DFT results

CaLaMgSn (F-43m); r²SCAN; energy above hull: 134 meV/atom; cohesive energy: 3.22 eV/atom; states at Fermi level: 0.84 per eV per atom; unenhanced Sommerfeld coefficient: 7.88 mJ/(mol K²); density: 4.52 g/cm³; formation energy with spin-orbit coupling: -0.476 eV/atom
BaAu2As2 (P21/m); r²SCAN; energy above hull: 55 meV/atom; cohesive energy: 3.55 eV/atom; states at Fermi level: 0.41 per eV per atom; unenhanced Sommerfeld coefficient: 4.85 mJ/(mol K²); density: 9.74 g/cm³; formation energy with spin-orbit coupling: -0.627 eV/atom
Y2Pt5Cu2Zn (P4/mbm); r²SCAN; energy above hull: 36 meV/atom; cohesive energy: 5.43 eV/atom; states at Fermi level: 0.34 per eV per atom; unenhanced Sommerfeld coefficient: 8.0 mJ/(mol K²); density: 13.52 g/cm³; formation energy with spin-orbit coupling: -0.809 eV/atom
Li3TiPt4 (I4/mmm); r²SCAN; energy above hull: 13 meV/atom; cohesive energy: 4.80 eV/atom; states at Fermi level: 0.22 per eV per atom; unenhanced Sommerfeld coefficient: 4.24 mJ/(mol K²); density: 13.24 g/cm³; formation energy with spin-orbit coupling: -0.751 eV/atom
Y4HfIr5 (P4/mmm); r²SCAN; energy above hull: 3 meV/atom; cohesive energy: 6.74 eV/atom; states at Fermi level: 0.36 per eV per atom; unenhanced Sommerfeld coefficient: 8.4 mJ/(mol K²); density: 12.78 g/cm³; formation energy with spin-orbit coupling: -0.878 eV/atom
Ba2AuBi2 (C2/m); r2SCAN+rVV10; energy above hull: 60 meV/atom; cohesive energy: 3.60 eV/atom; states at Fermi level: 0.07 per eV per atom; unenhanced Sommerfeld coefficient: 0.85 mJ/(mol K²); density: 8.21 g/cm³; formation energy with spin-orbit coupling: -0.923 eV/atom
Cu4PdS4 (I-42m); r²SCAN; energy above hull: 110 meV/atom; cohesive energy: 3.71 eV/atom; states at Fermi level: 0.65 per eV per atom; unenhanced Sommerfeld coefficient: 13.86 mJ/(mol K²); density: 5.35 g/cm³
NbWRh6 (P-6m2); r²SCAN; energy above hull: 0.0 meV/atom; cohesive energy: 6.31 eV/atom; states at Fermi level: 0.61 per eV per atom; unenhanced Sommerfeld coefficient: 11.52 mJ/(mol K²); density: 13.04 g/cm³; formation energy with spin-orbit coupling: -0.426 eV/atom